First-principles data

With HSE06 hybrid DFT, we obtain for NaLiBe2Bi2 (P-3m1) a theoretical energy band gap of 0.77 eV.
Calculations on CaMgVO4F (C2/c) with r2SCAN meta-GGA yield an rms vibrational amplitude of calcium along a single axis at T = 298 K of 0.121 Å, an rms vibrational amplitude of magnesium along a single axis at T = 298 K of 0.082 Å, an rms vibrational amplitude of vanadium along a single axis at T = 298 K of 0.071 Å, an rms vibrational amplitude of oxygen along a single axis at T = 298 K of 0.099 Å and an rms vibrational amplitude of fluorine along a single axis at T = 298 K of 0.096 Å.
With PET-OMat-S (machine-learned potential), we obtain for Ag2SiSe3 (Cmc2_1) an enthalpy of formation of -0.26 eV per atom.
With r2SCAN meta-GGA, we obtain for Sc2Pt4GaSi (Amm2) a Drude plasma frequency of 3.61 eV, an rms Fermi velocity ⟨v_F²⟩^(1/2) of 5.39 ×10⁵ m/s, a ρλ of 21.7 ×10⁻¹⁶ Ω m², a minimum plasma frequency of 2.46 eV, a largest principal plasma frequency of 4.92 eV and a ρλ along the most favorable axis of 12.4 ×10⁻¹⁶ Ω m².
Calculations on AgAu3Sn2 (Cmcm) with r2SCAN meta-GGA yield a 5p-projected electron count per Sn site in the occupied bands of 2.7 and a band center ε_5p − E_F of occupied Sn states of -3.46 eV.
Calculations on Ti2TaNbC4 (P2/m) with PET-OMat-S (machine-learned potential) yield a bulk modulus of 270 GPa.
With r2SCAN meta-GGA, we obtain for Cs3K2OsO6 (C2/m) a μ_0M_s of 0.050 T and a DOS spin polarization at E_F of 100 %.
Calculations on Sr2Ag (Pnnm) (under 2 GPa pressure) with r2SCAN meta-GGA yield a lattice parameter along the a axis of 7.209 Å, a lattice parameter b of 7.622 Å, a lattice parameter c of 4.345 Å, a calculated density of 3.938 g/cm^3, a mean nearest-neighbour distance of 3.112 Å and a shortest Ag–neighbor distance in the first coordination shell of 3.112 Å.
With r2SCAN meta-GGA, we obtain for Y2Au3InAl4 (P-4m2) an imaginary part of the interband dielectric function at 0.5 eV of 62, an imaginary part of the interband dielectric function at 0.75 eV of 37, an imaginary part of the interband dielectric function at 1 eV of 23, an imaginary part of the interband dielectric function at 1.25 eV of 16, an imaginary part of the interband dielectric function at 1.5 eV of 13 and an imaginary part of the interband dielectric function at 2 eV of 15.
With HSE06+D3, we obtain for LaTeCl (Pnma) a theoretical energy band gap of 1.42 eV.
Calculations on Nb9PdAs7 (P-6) with r2SCAN meta-GGA yield a Re ε_r at 633 nm wavelength of 1.8 and an imaginary part of the relative permittivity at 633 nm of 21.
Calculations on Cu2Au5Zn5 (C2/m) with r2SCAN meta-GGA yield an avg. Bader charge (Cu) of 0.16 e, an avg. Bader charge (Au) of -0.58 e and an avg. Bader charge (Zn) of 0.51 e.